First-principles data

crystal, space group, case, functional, remark, result
cubic Cs2NaZrCl6, Fm-3m, -, r2SCAN+rVV10, -, formation energy relative to the convex hull 16 meV/atom; E_coh 3.93 eV atom⁻¹; volumetric mass density 3.40 g/cm^3
trigonal GeBiTe3, P-31m, "two-dimensional (2D) nanosheet, 1 layer", rVV10, -, cleaving energy 0.37 J m⁻²
Na2Lu3(TeO3)4I3, P2/c, -, DFT-r2SCAN, -, n(Te 5p) per atom summed over filled states 2.0; Te 5p-band center vs. VBM (occupied states) -5.17 eV; n(I 5p) per atom summed over filled states 5.5; I 5p-band center vs. VBM (occupied states) -1.49 eV; n(O 2p) per atom summed over filled states 5.0; O 2p-band center vs. VBM (occupied states) -3.68 eV
monoclinic Y4AlSeS2, P2/m, -, DFT-r2SCAN, -, n(S 3p) per atom summed over filled states 4.7; band center ε_3p − EF of occupied S states -5.19 eV
GeSe, I4/m, -, r2SCAN+rVV10 shifted to the HSE06 gap, -, calculated onset–gap separation (E_onset − E_gap) 0.24 eV; direct absorption edge (α = 10 μm⁻¹) 1.76 eV; photovoltaic efficiency limit of a 0.5 μm film from direct optical transitions 24.9 %
Al0.125Ga0.875N–In0.0625Al0.9375N heterointerface on a (0001) GaN substrate, -, -, HSE06 + spin-orbit coupling, -, conduction band offset Ec(In0.0625Al0.9375N) − Ec(Al0.125Ga0.875N) 0.826 eV; calculated energy gap of Al0.125Ga0.875N 3.47 eV; calculated energy gap of In0.0625Al0.9375N 4.72 eV
rhombohedral AgIn4, R-3m, -, DFT-r2SCAN, -, formation energy per atom 0.02 eV atom⁻¹
La2Pd4CuSn3, P-4m2, -, DFT-r2SCAN, -, reflectance at a wavelength of 450 nm 38 %; reflectance at a wavelength of 550 nm 52 %; reflectance at a wavelength of 633 nm 49 %; reflectance at a wavelength of 650 nm 49 %
cubic Rh2TiGa, Fm-3m, -, DFT-r2SCAN, -, n(Rh 4d) per atom summed over filled states 8.3; band center ε_4d − EF of occupied Rh states -3.56 eV; n(Ti 3d) per atom summed over filled states 2.7; band center ε_3d − EF of occupied Ti states -3.25 eV; n(Ga 4s) per atom summed over filled states 1.2; band center ε_4s − EF of occupied Ga states -8.04 eV
Co5Ni, P-62m, "(10-10) surface, 14.8 Å film", r2SCAN+rVV10, -, surface energy γ 2.90 J m⁻²
trigonal Cs3CaIn2Br9, P-3m1, -, r2SCAN+rVV10, -, ⟨q_Bader⟩(Cs) 0.88 e; ⟨q_Bader⟩(Ca) 1.54 e; ⟨q_Bader⟩(In) 1.14 e; ⟨q_Bader⟩(Br) -0.72 e
monoclinic La3Ru2Al3, C2/m, -, DFT-r2SCAN, -, ε2^inter(3 eV) 13; ε2^inter(5 eV) 7.4
amorphous Sb0.36Ge0.34Te0.3, -, -, r2SCAN+rVV10, a learned potential made the glass, "cv (harmonic, 500 K) 0.231 J/(g K); cv (harmonic, 600 K) 0.232 J/(g K)"
rhombohedral KIn(SeO4)2, R-3, -, DFT-HSE06, -, calculated Eg 4.92 eV
BaZrN2, P4/nmm, Zr on Ba's site, r2SCAN with HSE06 band edges, further charges may be stable, trap level Et − Ev (+2/+1) 2.05 eV; trap depth Ec − Et (+2/+1) 0.02 eV; trap depth Ec − Et (+1/0) 0.00 eV
tetragonal Sc2Mg2PdPt2Zn, P-4m2, -, DFT-r2SCAN, -, DOS at EF 0.49 per eV per atom
rhombohedral Cs3NaNp3S8, R-3m, -, r2SCAN+rVV10, -, ab-plane effective electron mass 5.7 m₀
triclinic ordered NiGe0.125Si0.875(01-1) surface, P-1, "Si termination above Ni, Si and Ni", DFT-r2SCAN, -, surface energy γ 1.82 J m⁻²
tetragonal La8Ge5Te, I-4, -, DFT-r2SCAN, -, PDOS(EF) of lanthanum 5d orbitals per eV per atom of La 1.11; PDOS(EF) of lanthanum 4f orbitals per eV per atom of La 0.090; PDOS(EF) of germanium 4s orbitals per eV per atom of Ge 0.009; PDOS(EF) of germanium 4p orbitals per eV per atom of Ge 0.14; PDOS(EF) of tellurium 5s orbitals per eV per atom of Te 0.008; PDOS(EF) of tellurium 5p orbitals per eV per atom of Te 0.059
tetragonal Y2MgPt4Ge3, P-4m2, -, DFT-r2SCAN, -, electronic density of states N(EF) with SO coupling 0.60 per eV per atom
orthorhombic AuCu3In2, Amm2, -, DFT-PBEsol, without LO-TO splitting, highest optical phonon frequency at Γ 198 cm⁻¹
triclinic C8H15ClN4O3, P-1, -, r2SCAN+rVV10, -, n(N 2p) per atom summed over filled states 3.5; N 2p-band center vs. VBM (occupied states) -5.59 eV; n(Cl 3p) per atom summed over filled states 5.7; Cl 3p-band center vs. VBM (occupied states) -1.41 eV
rhombohedral KIO3, -, -, DFT-r2SCAN, signs depend on the cell's orientation, d15 -54.6 pC/N; d22 -6.7 pC/N; d31 7.8 pC/N; d33 -63.3 pC/N
tetragonal Sc4ZrN4, I4/m, -, DFT-r2SCAN, -, DOS at EF 0.27 per eV per atom